According to Meep, on PBEsol, SrCaTl (space group Pnma, No. 62) (gap: HSE06, wavelength: 365, period: 100, width: 30, height: 150) has a wire-grid ER (365 nm) of 15.6 dB and a transmittance of the wire-grid polarizer at 365 nm of 60 %.